## ordered Hf₀.₅Ti₀.₅O₂(100) slab (space group C2/m), d_slab = 15.1 Å
SevenNet-0+D3(BJ) (machine-learned potential) results
surface energy per unit area: 1.18 J/m^2